Crystal, Space group, Method, Result
monoclinic Ga3In3PSb5, Pm, PET-MAD-S 1.6 (machine-learned potential), unit cell volume 363.4 Å³; number of atoms in the cell 12; volume per atom 30.29 Å³
trigonal GeRuTi4, P-3m1, r²SCAN, unit cell volume (Z = 4) 372.2 Å³